Computed values

DFT (r2SCAN) predicts that tetragonal Ti3WCu2 (space group #123) has a magnetic moment per atom of 0.0 μB/atom. r2SCAN+D3(BJ) gives Sr2SnI6 (space group C2/m) (+1.5% biaxial strain in the (001) plane) (remark: without LO-TO splitting) a maximum zone-center phonon frequency (no LO-TO splitting) of 143 cm-1. r2SCAN+D3(BJ)-ATM gives a 2D sheet of monoclinic NbMoS2Se2 (space group #8) (1 monolayer) a cleaving energy of 0.4 J m⁻². r2SCAN+U+rVV10 and HSE06 gives TlFeBr4 (space group Pnna) a high-frequency relative permittivity of 4.04, a phonon contribution to the static permittivity of 4.45, a refraction index of 2.01, a linear birefringence of 0.128, a sub-gap reflectivity R of 0.113 and an electronic polarisability of 23.6 Å³ per formula unit. hybrid DFT (HSE06) gives tetragonal K2GaF5 (space group #123) a softest optical mode frequency at q = 0 (negative if unstable) of 51.29 cm-1. r2SCAN + spin-orbit coupling predicts that tetragonal SrZnSbF (space group #129) (remark: The undoped crystal's own electrons and holes change the coefficient by 10 μV/K or more up to 10¹⁹ per cm³ at 300 K, up to 10²⁰ at 600 K and up to 10²⁰ at 900 K, and the second set's often at heavier doping and lower temperature too. Those values, of which some even have their sign reversed, hang on the gap, and on giving electrons and holes the same relaxation time. r2SCAN usually makes a gap too narrow. HSE06 gives these bands a gap of 0.35 eV) has a thermoelectric power of the undoped crystal at 300 K with density-of-states scattering of -107 μV K⁻¹, a thermoelectric power of the undoped crystal at 600 K with density-of-states scattering of -113 μV K⁻¹ and a thermoelectric power of the undoped crystal at 900 K with density-of-states scattering of -106 μV K⁻¹. DFT (r2SCAN) gives hexagonal Hf5NiSb3 (space group #193) an average imaginary part of the interband relative permittivity (800–2500 nm) of 37. r2SCAN+rVV10 predicts that orthorhombic NaAg4Br6 (space group #38) has an ε′(633 nm) of 2.6 and an optical dielectric constant (imaginary part, 633 nm) of 0.19.